Simulation summary

Calculations on CaTaN2 (R-3m) with PBEsol yield a phonon-limited resistivity along the most conductive direction at 300 K of 34.20 micro-ohm cm, a ratio of the resistivity along the least conductive direction to that along the most conductive of 1.74, a phonon-limited electrical resistivity at 77 K from the Ziman formula of 5.57 micro-ohm cm, a phonon-limited (1/ρ)(dρ/dT) at T = 300 K of 0.41 % per K, a Drude relaxation time at 300 K of 4.1 fs and an unscreened plasma energy ħω_p calculated with the PBEsol functional of 5.45 eV. With r2SCAN+U, we obtain for CrTiCl3F3 (C2/c) an atomic volume of 21.9 Å3/atom.